C8H6Br2O4 (P21/c) by r²SCAN+rVV10 → elastic modulus c44 18.6 GPa, elastic modulus c55 9.4 GPa, elastic modulus c66 5.1 GPa, elastic modulus c15 4.9 GPa, elastic modulus c25 -2.0 GPa, elastic modulus c35 0.6 GPa
Cs2HfSeS2 (Cmcm) by DFT-HSE06 → computed minimum direct band gap 2.79 eV, computed band gap in the presence of spin-orbit coupling 2.78 eV, computed smallest same-k valence-to-conduction gap with SOC 2.78 eV
RbMg4Mn6O15 (Im-3m) by DFT-r2SCAN → cell volume per atom 10.9 Å³ per atom
Mg4Ga3 (P-3) by DFT-r2SCAN → partial DOS of Ga 4s states at E_F per eV and Ga atom 0.066, partial DOS of Ga 4p states at E_F per eV and Ga atom 0.42